Simulation summary

Task: estimate the r2SCAN+D3(BJ)-ATM result for BiNa₇O₆ (R3, No. 146).
Answer: lowest ω_opt(Γ) (< 0 if imaginary) 85.42 cm^-1, mean electronic dielectric constant ε∞ 3.204 and static refractive index n(0) averaged over directions 1.790